First-principles data

## ordered HgSn₀.₅Si₀.₅As₂ (#82)
r²SCAN+rVV10 results
remark: may be too low, without LO-TO splitting
frequency of the highest phonon mode: 386 cm⁻¹

## barium bismuth iron sulfide (Ba₂BiFeS₅) (#62)
r²SCAN+rVV10 results
frequency of the highest phonon mode: 400 cm⁻¹
frequency of the highest longitudinal optical (LO) mode at the Γ point: 400 cm⁻¹
average phonon frequency: 168 cm⁻¹
Debye temperature from the mean phonon frequency: 323 K
maximum phonon gap: 36 cm⁻¹
zero-point vibrational energy: 31.3 meV per atom